Computed values

| formula | space group | case | theory | remark | result |
|---|---|---|---|---|---|
| Cd2ZnTe2Se | No. 36 | In_Cd center | DFT-HSE06 | further charges may be stable | (+/0) charge transition level above the VBM 1.73 eV; (+/0) charge transition level below the CBM 0.01 eV |
| La2YScO6 | No. 14 | positive charge carriers (holes) | r²SCAN+SOC | - | thermopower at 600 K for a doping level of 1e+18 cm⁻³ 805 μV K⁻¹; thermopower at 600 K for a doping level of 1e+19 cm⁻³ 606 μV K⁻¹; thermopower at 600 K for a doping level of 1e+20 cm⁻³ 408 μV K⁻¹; thermopower at 600 K for a doping level of 1e+21 cm⁻³ 213 μV K⁻¹ |
| Y2ZrNi2 | Immm | - | DFT-r2SCAN | - | enthalpy of formation -0.28 eV atom⁻¹ |
| SnTaO3 | C2 | C on O's site, site 4c at 0.14 0.03 0.33 | r²SCAN with HSE06 band edges | - | (2+/+) charge transition level above the VBM 0.06 eV; (2+/+) charge transition level below the CBM 0.00 eV; (+/0) charge transition level above the VBM 0.06 eV; (+/0) charge transition level below the CBM 0.00 eV |
| FeVSe2 | No. 115 | - | r²SCAN+SOC | - | MAE density -0.048 MJ/m³; MAE -0.012 meV per magnetic atom; spin magnetization μ₀M 0.14 T |
| Be8Ta3Ti | Fmmm | - | PET-OMat-S (machine-learned potential) | - | modulus of rigidity (Hill average) 140.4 GPa; Young's modulus (Voigt–Reuss–Hill average) 322.3 GPa; ν (Hill average) 0.148; polycrystalline longitudinal elastic wave velocity vl 6.513 km s⁻¹; shear sound speed (polycrystalline) 4.187 km s⁻¹; elastic-constant Debye temperature TD 607.2 K |
| ordered Mg0.2Hg0.8Se | No. 119 | - | r²SCAN+rVV10 | - | enthalpy of formation -0.47 eV atom⁻¹ |
| (100) WMo10 surface | No. 12 | slab thickness = 9.5 Å | DFT-r2SCAN | - | E_vac − EF 4.30 eV |
| CuGaTeS | No. 9 | - | DFT-r2SCAN | - | bulk modulus 67 GPa |
| Ra(OH)Cl | No. 62 | - | DFT-r2SCAN | - | hydrogen electric field gradient (Vzz) 4.28 ×10²¹ V/m²; electric field gradient asymmetry η at the hydrogen nucleus 0.02; absolute value of the nuclear quadrupole coupling constant of hydrogen 0.296 MHz; highest ν_NQR(H) 0.223 MHz; chlorine electric field gradient (Vzz) -1.09 ×10²¹ V/m²; electric field gradient asymmetry η at the chlorine nucleus 0.34 |
| Sr2Zn4Ge3Si | No. 115 | - | DFT-r2SCAN | - | modulus of rigidity 37.0 GPa; modulus of elasticity 93.8 GPa; Poisson's ratio ν 0.27; mass per unit volume 5.70 g cm⁻³; B 66.9 GPa; universal anisotropy index A^U 0.15 |
| CaBe2P2 | No. 164 | - | HSE06+SOC | - | undoped Seebeck coefficient at 900 K in the density-of-states scattering model 555 μV K⁻¹ |
| GeZr3O8 | No. 121 | - | DFT-HSE06 | doubtful: it includes the strain energy of another functional's geometry | enthalpy of formation -3.12 eV atom⁻¹ |
| WMo2Al | P42/mmc | - | DFT-r2SCAN | - | V/N 15.2 Å³ per atom |
| amorphous Nb-Si (30 at.% Si, balance Nb) | - | - | DFT-r2SCAN | a learned potential made the glass; this method failed its lab check | κ_tot at 100 K 1.90 W m-1 K-1; κ_tot at 150 K 2.69 W m-1 K-1; κ_tot at 200 K 3.43 W m-1 K-1; κ_tot at 250 K 4.16 W m-1 K-1; κ_tot at 400 K 6.36 W m-1 K-1; κ_tot at 500 K 7.87 W m-1 K-1 |
| C22H12S2 | P1 | - | r²SCAN+rVV10 | - | energy above the convex hull 159 meV/atom; cohesive energy 5.61 eV atom⁻¹; mass per unit volume 1.55 g cm⁻³ |